Computed values

r²SCAN gives orthorhombic Co3Al2Ge2 (Immm) ((100) in-plane biaxial strain of -1%) a longest distance from Al to its first shell of neighbours of 2.962 Å and a strain normal to the (100) plane of 0.730 %.